{"formula": "Ta2Ge", "sg": "Pnma", "xc": "r2SCAN meta-GGA", "volume of the conventional unit cell (Z = 4) [Å³]": 202.1}
{"formula": "F11 O5 Sb7", "sg": "C2", "xc": "r2SCAN meta-GGA", "volume of the conventional unit cell [Å³]": 734.6, "number of atoms in the cell": 46}
{"formula": "SrGa2Sb2", "sg": "R-3m", "xc": "r2SCAN meta-GGA", "volume of the conventional unit cell (hexagonal axes, Z = 3) [Å³]": 443.0}
{"formula": "Ba1 Ca1 In2 O2 Sr4", "sg": "I4/mmm", "xc": "HSE06 hybrid DFT", "volume of the conventional unit cell [Å³]": 563.9, "number of formula units Z": 2}
{"formula": "Br2 La1", "sg": "R3m", "xc": "HSE06+D3(BJ)", "volume of the conventional unit cell (hexagonal axes) [Å³]": 285.6, "number of formula units Z": 3, "volume per atom [Å³]": 31.74}
{"formula": "Co2 O6 Sb1 Tl1", "sg": "P312", "xc": "r2SCAN meta-GGA", "volume of the conventional unit cell [Å³]": 147.2, "number of formula units Z": 1}
{"formula": "Bi2WO6", "sg": "I-42m", "xc": "r²SCAN+rVV10", "volume of the conventional unit cell (Z = 2) [Å³]": 280.1}
{"formula": "Cl6 Fr1 U1", "sg": "R-3m", "xc": "r²SCAN+U", "volume of the conventional unit cell (hexagonal axes) [Å³]": 834.5, "number of atoms in the cell": 24}